First-principles data

MoVC<sub>2</sub> (space group P6<sub>3</sub>/mmc, #194) | rev-vdW-DF2 | cell volume V 79.33 Å³ | number of formula units Z 2
CsKZnCl4 (space group P21/m) | r2SCAN+rVV10 | conventional cell volume 409.9 Å³ | number of atoms in the cell 14
In<sub>2</sub>GaAlAs<sub>4</sub> (space group Pm, #6) | GGA-PBE | unit cell volume 212.2 Å³ | number of formula units Z 1 | volume per atom 26.53 Å³
Co<sub>3</sub>Pt<sub>2</sub>Ni<sub>3</sub> (space group P4mm, #99) | GGA-PBE | cell volume 97.74 Å³ | number of formula units Z 1 | volume per atom 12.22 Å³
ScTaS<sub>4</sub> (space group P2/m, #10) | rev-vdW-DF2 | cell volume (Z = 1) 124.3 Å³
Nd3CdO (space group Pm-3m) | r²SCAN | volume of the conventional unit cell (Z = 1) 122.7 Å³
MgPtSn<sub>2</sub> (space group Cmcm, #63) | r²SCAN | cell volume V 342.6 Å³ | number of formula units Z 4
Nb<sub>4</sub>C<sub>3</sub>N (space group Fmm2, #42) | MACE-MPA-0 (machine-learned potential) | volume of the unit cell 370.2 Å³ | number of formula units Z 4